Compound	Symmetry	System	Method	Mean binding energy of the Li [eV]	Mean voltage for removing all the Li [V]	Swelling with the Li, against the emptied crystal [%]	Energy above rivals with all the Li removed [meV per atom]
Li2FeP4O12	Pc	element: Li	r²SCAN+U	4.96	4.96	10.5	96